| Crystal | Space group | Method | Result |
|---|---|---|---|
| sulvanite (Cu3VS4) | - | r2SCAN | highest linear electro-optical (Pockels) coefficient 0.18 pm/V; (n³r)_max 3.15 pm/V; highest n³r normalized by the relative permittivity in the field direction 0.44 pm/V; refr. index 2.615 |
| Al7 In1 N8 | Cm, no. 8 | r2SCAN | frequency of the most intense IR-active phonon 651 cm-1; integrated intensity of the strongest infrared absorption band 3559 km/mol; IR intensity summed over all modes 16669 km/mol; wavenumber of the highest-lying longitudinal polar phonon 882 cm-1 |